C2H4N2Se2 [P2_1/c, #14] / HSE06+D3 / volume of the unit cell (Z = 2): 278.4 Å³
D022 Ni3V / MACE-MPA-0 (machine-learned potential) / unit-cell volume: 90.67 Å³ / number of atoms in the cell: 8